At the r2SCAN meta-GGA level, HfTaMo in I4mm shows a hafnium 5d density of states at the Fermi energy per eV per hafnium atom of 0.99, a tantalum 5d density of states at the Fermi energy per eV per tantalum atom of 1.02 and a molybdenum 4d density of states at the Fermi energy per eV per molybdenum atom of 1.15.